First-principles data

Mg3ZnO4 [Cm], electrons | r2SCAN+SOC | max. power factor/τ (T = 300 K): 2.4 ×10¹⁰ W/(m K² s) | max. power factor/τ (T = 600 K): 6.6 ×10¹⁰ W/(m K² s) | max. power factor/τ (T = 900 K): 12 ×10¹⁰ W/(m K² s)
AlRh$_{5}$Sc$_{2}$B$_{2}$ [P4/mbm], substitutional P on the B site, 1 of 8 replaced | r2SCAN+SOC | substitution energy E$_{sub}$: -0.17 eV
InSr [I4/mmm] | r2SCAN | In-site V$_{zz}$: -0.78 ×10²¹ V/m² | asymmetry parameter of the electric field gradient at In: 0.57 | magnitude of the In quadrupole coupling constant: 14.7 MHz | highest NQR transition frequency for In: 2.38 MHz
MgAl$_{2}$S$_{4}$/SnS$_{2}$ vdW heterojunction | r2SCAN+rVV10 with HSE06 band edges (remark: this method failed a lab check: barrier for holes) | band offset VBM(SnS$_{2}$) − VBM(MgAl$_{2}$S$_{4}$): -1.44 eV
AcY$_{2}$Li$_{3}$S$_{6}$ [C2/m] | r2SCAN | Bader partial charge averaged over Li sites: 0.91 e | Bader partial charge averaged over Y sites: 2.03 e | Bader partial charge averaged over Ac sites: 2.05 e | Bader partial charge averaged over S sites: -1.47 e
SnCaSr$_{2}$N [P4/mmm] | r2SCAN+rVV10 | magnitude of the Ca quadrupole coupling constant: 10.5 MHz | highest NQR transition frequency for Ca: 2.24 MHz | Sn-site V$_{zz}$: 13.6 ×10²¹ V/m² | asymmetry parameter of the electric field gradient at Sn: 0.00 | N-site V$_{zz}$: -0.86 ×10²¹ V/m² | asymmetry parameter of the electric field gradient at N: 0.00
potassium pentavanadate (K$_{3}$V$_{5}$O$_{14}$) [P$\bar{1}$], temperature: 300 | r2SCAN+rVV10 | phonon thermal conductivity κ$_{ph}$ in the direction where it is highest, from the Boltzmann equation with r2SCAN at 300 K: 1.00 W/(m K) | r2SCAN-BTE orientationally averaged lattice thermal conductivity at 300 K in the isotopically pure limit: 0.82 W/(m K) | Γ$_{4ph}$/Γ$_{total}$ of heat-carrying phonons at 300 K (r2SCAN, BTE): 9.6 % | Λ$_{50}$ at 300 K (phonon BTE, r2SCAN): 17.2 nm | BTE-calculated LTC along the a axis at 300 K using r2SCAN: 0.62 W/(m K) | lattice contribution to the thermal conductivity along b at 300 K (Boltzmann transport, r2SCAN meta-GGA): 0.89 W/(m K)
rock-salt BaSe [Fm-3m] | RPBE | electronic dielectric constant: 5.01; vs experiment: electronic permittivity = 4.97 (rock-salt)
C$_{14}$H$_{24}$N$_{6}$O$_{12}$S$_{2}$Zn [P$\bar{1}$] | r2SCAN+rVV10 | computed energy gap: 2.33 eV
tetragonal lithium indate | r2SCAN | energy above hull (E$_{hull}$): 0.0 meV/atom | crystal binding energy relative to isolated atoms: 4.36 eV atom⁻¹ | density: 5.86 g/cc
PdNiScSi$_{3}$ [I4/mmm] | r2SCAN | Bader volume averaged over Sc sites: 11.0 Å^3 | Bader volume averaged over Ni sites: 15.5 Å^3 | Bader volume averaged over Pd sites: 17.8 Å^3 | Bader volume averaged over Si sites: 15.1 Å^3
FeRuTiGe [F$\bar{4}$3m] | r2SCAN+rVV10 | V/N: 12.8 Å³/atom
CdCaPH [P6$_{3}$mc] | SevenNet-0 (machine-learned potential) | lowest zone-centre optic mode frequency (negative when imaginary): 55.52 cm-1
Pd2PtAl [I4/mcm] | r2SCAN | heat of formation: -0.68 eV atom⁻¹
SnAcKS$_{4}$ [P2$_{1}$/m] | r2SCAN+rVV10 | Sn-site V$_{zz}$: -6.64 ×10²¹ V/m² | asymmetry parameter of the electric field gradient at Sn: 0.14
V$_{3}$CrMg$_{2}$O$_{8}$ [R$\bar{3}$] | r2SCAN+U | frequency of the highest phonon mode: 709 cm-1 | maximum ω$_{LO}$(Γ): 709 cm-1 | first moment of the normalized phonon density of states: 403 cm-1 | θ$_{D}$ (from mean phonon frequency): 773 K | maximum phonon gap: 34 cm-1 | phonon zero-point energy E$_{ZP}$: 75.0 meV/atom
CuPt$_{2}$Co [P4/mmm] | EAM (force field) | V/N: 12.9 Å³/atom
CoInF5 [C2/c] | HSE06 | highest Co on-site moment magnitude within atom-centered spheres: 2.64 μB
NdRu2Si2 [I4/mmm, #139] | r2SCAN | 5d-projected local density of states at the Fermi level per eV per neodymium atom: 0.53 | 4d-projected local density of states at the Fermi level per eV per ruthenium atom: 0.46 | 3p-projected local density of states at the Fermi level per eV per silicon atom: 0.19
ScY$_{2}$Sb$_{3}$ [C2/m] | r2SCAN+rVV10 | centroid of the occupied Sb 5p PDOS (E$_{F}$ = 0): -2.34 eV
HfMgBi$_{2}$O$_{6}$ [R3] | r2SCAN | elastic tensor component C$_{11}$: 183 GPa | elastic tensor component C$_{12}$: 93.2 GPa | elastic tensor component C$_{13}$: 32.6 GPa | elastic tensor component C$_{33}$: 133 GPa | elastic tensor component C$_{44}$: 36.0 GPa | elastic tensor component C$_{14}$: 24.1 GPa
Hf-Al-O-N glass (cation ratio Hf:Al = 57:43, N/(N+O) = 0.21) | r2SCAN+rVV10 (remark: a learned potential made the glass) | ⟨Z*⟩ of Al: 2.92 e | ⟨Z*⟩ of Hf: 4.73 e | ⟨Z*⟩ of N: -2.85 e | ⟨Z*⟩ of O: -2.35 e
C$_{13}$H$_{11}$NO$_{3}$S [P$\bar{1}$] | r2SCAN+rVV10 | Bader partial charge averaged over C sites: 0.07 e | Bader partial charge averaged over H sites: 0.12 e | Bader partial charge averaged over O sites: -1.33 e | Bader partial charge averaged over N sites: -1.44 e | Bader partial charge averaged over S sites: 3.14 e
sodium hexafluoroplatinate(IV) (Na$_{2}$PtF$_{6}$) [P321] | r2SCAN | electronic dielectric constant: 2.16 | ionic dielectric constant: 2.43 | real part of the refractive index: 1.47 | birefringence: 0.028 | normal-incidence reflectivity from ε$_{∞}$: 0.036 | high-frequency polarizability α$_{∞}$: 8.49 Å³ per formula unit; vs experiment: refractive index = 1.448 (single crystal, least principal value)